DFT results

## GeSe2 (Fdd2)
r²SCAN+rVV10 results
unit cell volume: 2100 Å³
number of formula units Z: 24
volume per atom: 29.16 Å³

## Sr2SnRuO6 (C2/m, monoclinic)
PBEsol results
unit cell volume (Z = 2): 252.9 Å³
volume per atom: 12.65 Å³

## ZrTaTi2Si4 (Pmmm, orthorhombic)
PET-MAD-S 1.6 (machine-learned potential) results
unit cell volume (Z = 1): 125.6 Å³
volume per atom: 15.70 Å³

## Fe2Pb (P-3m1, trigonal)
r2SCAN results
unit cell volume (6 atoms): 97.87 Å³